First-principles data

Calculations on B2Na3O6Sc [Pnnm] with r²SCAN yield a density of 2.74 g/cm3, an energy relative to the most stable decomposition products of 17 meV atom⁻¹ and a crystal binding energy relative to isolated atoms of 5.72 eV atom⁻¹.
With r²SCAN, we obtain for VZn3 [P4/mmm] a density of 7.38 g/cm3, a crystal binding energy relative to isolated atoms of 2.38 eV atom⁻¹ and a density of states at the Fermi level of 0.40 per eV per atom.
With r²SCAN, we obtain for H4Mo3V [P6_3/mmc] (non-spin-polarized) a density of 8.41 g/cm3, a crystal binding energy relative to isolated atoms of 3.88 eV atom⁻¹ and a density of states at the Fermi level of 0.65 per eV per atom.
Calculations on F7FeRb2 [I4/mmm] with r2SCAN+U yield a density of 3.72 g/cm3 and an energy relative to the most stable decomposition products of 62 meV atom⁻¹.